Calculated properties

| crystal | symmetry | functional | result |
|---|---|---|---|
| La₂TiZnBi₂O₂ | P4̄m2 | r²SCAN | unit cell volume 179.0 Å³; number of formula units Z 1 |
| CaPt₄Sn | F4̄3m | r²SCAN | volume of the conventional unit cell (24 atoms) 440.6 Å³; volume per atom 18.36 Å³ |
| Pt2Pd4Ge2Si | Pm | PBE | cell volume V 137.6 Å³; number of atoms in the cell 9 |
| MgScNS | P4/mmm | HISS | unit cell volume (4 atoms) 56.61 Å³; volume per atom 14.15 Å³ |
| In5P2AsSb2 | R3m | MACE-MPA-0 (machine-learned potential) | volume of the conventional unit cell (hexagonal axes, 30 atoms) 924.5 Å³ |
| KSb | P2₁/c | r²SCAN | cell volume V (Z = 8) 617.3 Å³ |
| CsLuSc₂Zr₂N₆ | P3̄m1 | r²SCAN | volume of the unit cell 165.6 Å³; number of atoms in the cell 12 |
| HPbOI | Pnma | r²SCAN | unit cell volume 353.7 Å³; number of formula units Z 4; volume per atom 22.10 Å³ |
| Ti₈Ta | I4/mmm | r²SCAN | volume of the unit cell (18 atoms) 313.9 Å³ |
| In3GaO6 | R3 | r²SCAN | unit-cell volume (hexagonal axes) 356.7 Å³; number of atoms in the cell 30 |
| Ba₂Au₄AlGe₃ | P4̄m2 | r²SCAN | unit-cell volume (10 atoms) 226.3 Å³ |
| Ge₆SSeTe₄ | P3̄m1 | vdW-DF2 | cell volume V (12 atoms) 346.3 Å³ |
| Ga₂Al₄Sb₃As₃ | P3m1 | LDA | cell volume V 301.1 Å³; number of formula units Z 1; volume per atom 25.09 Å³ |
| ZrCuSiAs-type LaZnAsO | P4/nmm | r²SCAN | cell volume 152.3 Å³; number of formula units Z 2 |
| Bi2SnS4 | R-3m | r²SCAN | cell volume (hexagonal axes) 557.3 Å³; number of atoms in the cell 21 |
| theta-aluminum oxide | - | SevenNet-0 (machine-learned potential) | unit cell volume 192.9 Å³; number of formula units Z 4 |
| Ag4PtCu3 | C2/m | r²SCAN | volume of the conventional unit cell 240.0 Å³; number of atoms in the cell 16 |
| gadolinium orthogallate (GdGaO₃) | R3̄c | SevenNet-0 (machine-learned potential) | unit cell volume (hexagonal axes, 30 atoms) 346.8 Å³ |
| HfMoSe₂Te₂ | P6̄m2 | r2SCAN+rVV10 | volume of the conventional unit cell 150.6 Å³; number of atoms in the cell 6; volume per atom 25.10 Å³ |
| La₅Ru₂ | C2/c | r²SCAN | unit cell volume (28 atoms) 843.9 Å³ |
| WTi₃C₄ | P6̄m2 | BEEF-vdW | unit cell volume (Z = 1) 86.52 Å³; volume per atom 10.81 Å³ |
| Re₃Si | Pm3̄n | PBEsol | unit-cell volume 112.6 Å³; number of formula units Z 2 |
| HfZr₇C₃N₅ | Cm | r²SCAN | unit cell volume (32 atoms) 395.9 Å³ |
| manganese gallium selenide (MnGa₂Se₄) | I4̄2m | r²SCAN | volume of the unit cell (Z = 2) 349.3 Å³; volume per atom 24.95 Å³ |
| FeHf(BO₃)₂ | P1̄ | r2SCAN+U | unit-cell volume 100.7 Å³; number of formula units Z 1 |
| Ni₇Fe₁₀TiO₂₄ | C2/m | r²SCAN | volume of the unit cell (84 atoms) 844.2 Å³ |
| ordered InP₀.₂As₀.₈ | Cm | PBEsol | cell volume V 553.1 Å³; number of atoms in the cell 20 |
| NbSeS | R3̄m | r2SCAN+D3(BJ) | volume of the conventional unit cell (hexagonal axes, Z = 6) 378.2 Å³ |
| MnCuZnP2 | P2/m | r2SCAN+rVV10 | unit cell volume 152.9 Å³; number of formula units Z 2 |
| KBa₁₆Cu₁₅O₂₄ | Cm | r2SCANh | conventional cell volume 2369 Å³; number of atoms in the cell 112 |
| Sn₃Ge₆Se₂S₄Te₃ | Cm | PBE | unit cell volume (Z = 2) 928.4 Å³; volume per atom 25.79 Å³ |
| ordered ScIn₀.₅Al₀.₅ | Fm3̄m | r²SCAN | volume of the unit cell 332.8 Å³; number of atoms in the cell 16 |